First-principles data

Ti3VMn2C (Fd-3m), double counting: fixed, bands: pbesol, kelvin: 600 by PBEsol+DMFT at 600 K with a fixed double counting => relative DMFT spectral weight of the magnetic ions at the poorer gap edge (taken as 0 for no gap or a gap set by a wide band) 0.00 %, electronic heat capacity coefficient by DMFT 21 mJ/(mol K²)
Fe$_3$CoB$_4$ (No. 6) by PBEsol+DMFT at 600 K with a fixed double counting => relative DMFT spectral weight of the magnetic ions at the poorer gap edge (taken as 0 for no gap or a gap set by a wide band) 0.00 %, electronic heat capacity coefficient by DMFT 63.2 mJ/(mol K²)
Zr$_3$Co$_3$GeSi$_2$ (No. 189), double counting: fixed, bands: pbesol, kelvin: 600 by PBEsol+DMFT at 600 K with a fixed double counting => relative DMFT spectral weight of the magnetic ions at the poorer gap edge (taken as 0 for no gap or a gap set by a wide band) 0.00 %, electronic heat capacity coefficient by DMFT 32.4 mJ/(mol K²)
V$_3$Mn$_3$C (No. 227), double counting: fixed, bands: r2scan, kelvin: 600 by r2SCAN+DMFT at 600 K with a fixed double counting => relative DMFT spectral weight of the magnetic ions at the poorer gap edge (taken as 0 for no gap or a gap set by a wide band) 0.00 %, electronic heat capacity coefficient by DMFT 36.4 mJ/(mol K²)
CrB-type MnB by r2SCAN+DMFT at 600 K with a fixed double counting => relative DMFT spectral weight of the magnetic ions at the poorer gap edge (taken as 0 for no gap or a gap set by a wide band) 0.00 %, electronic heat capacity coefficient by DMFT 19.4 mJ/(mol K²) [lab value: MnB (Pnma): Sommerfeld coefficient = 5.48 mJ/(mol K²)]
Ni$_2$Pd$_3$ (No. 139), double counting: fixed, bands: r2scan, kelvin: 600 by r2SCAN+DMFT at 600 K with a fixed double counting => relative DMFT spectral weight of the magnetic ions at the poorer gap edge (taken as 0 for no gap or a gap set by a wide band) 0.00 %, electronic heat capacity coefficient by DMFT 57.5 mJ/(mol K²)
Nb4CrSi3 (I4/mcm) by PBEsol+DMFT at 600 K with a fixed double counting => relative DMFT spectral weight of the magnetic ions at the poorer gap edge (taken as 0 for no gap or a gap set by a wide band) 0.00 %, electronic heat capacity coefficient by DMFT 17.36 mJ/(mol K²)
LaNiCd (Cmcm) by r2SCAN+DMFT at 600 K with a fixed double counting => relative DMFT spectral weight of the magnetic ions at the poorer gap edge (taken as 0 for no gap or a gap set by a wide band) 0.00 %, electronic heat capacity coefficient by DMFT 4.98 mJ/(mol K²)
ZrVP (No. 189), double counting: fixed, bands: pbesol, kelvin: 600 by PBEsol+DMFT at 600 K with a fixed double counting => relative DMFT spectral weight of the magnetic ions at the poorer gap edge (taken as 0 for no gap or a gap set by a wide band) 0.00 %, electronic heat capacity coefficient by DMFT 16.8 mJ/(mol K²)
GdNi$_4$Si (No. 65) by r2SCAN+DMFT at 600 K with a fixed double counting => relative DMFT spectral weight of the magnetic ions at the poorer gap edge (taken as 0 for no gap or a gap set by a wide band) 0.00 %, electronic heat capacity coefficient by DMFT 9.84 mJ/(mol K²)
K$_5$Ti$_6$Te$_{12}$ (No. 8) by PBEsol+DMFT at 600 K with a fixed double counting => relative DMFT spectral weight of the magnetic ions at the poorer gap edge (taken as 0 for no gap or a gap set by a wide band) 0.00 %, electronic heat capacity coefficient by DMFT 117 mJ/(mol K²)
TiNbMn$_3$Al (No. 186), double counting: fixed, bands: r2scan, kelvin: 600 by r2SCAN+DMFT at 600 K with a fixed double counting => relative DMFT spectral weight of the magnetic ions at the poorer gap edge (taken as 0 for no gap or a gap set by a wide band) 0.00 %, electronic heat capacity coefficient by DMFT 27.0 mJ/(mol K²)
Ti$_3$SnN (No. 63) by PBEsol+DMFT at 600 K with a fixed double counting => relative DMFT spectral weight of the magnetic ions at the poorer gap edge (taken as 0 for no gap or a gap set by a wide band) 0.00 %, electronic heat capacity coefficient by DMFT 9.85 mJ/(mol K²)
B4 Ti1 Y1 (#55), double counting: fixed, bands: r2scan, kelvin: 600 by r2SCAN+DMFT at 600 K with a fixed double counting => relative DMFT spectral weight of the magnetic ions at the poorer gap edge (taken as 0 for no gap or a gap set by a wide band) 0.00 %, electronic heat capacity coefficient by DMFT 7.44 mJ/(mol K²)
Ti$_5$Mn$_4$ (No. 164), double counting: fixed, bands: pbesol, kelvin: 600 by PBEsol+DMFT at 600 K with a fixed double counting => relative DMFT spectral weight of the magnetic ions at the poorer gap edge (taken as 0 for no gap or a gap set by a wide band) 0.00 %, electronic heat capacity coefficient by DMFT 58.5 mJ/(mol K²)
TaFeSi (Pnma) by PBEsol+DMFT at 600 K with a fixed double counting => relative DMFT spectral weight of the magnetic ions at the poorer gap edge (taken as 0 for no gap or a gap set by a wide band) 0.00 %, electronic heat capacity coefficient by DMFT 21.3 mJ/(mol K²)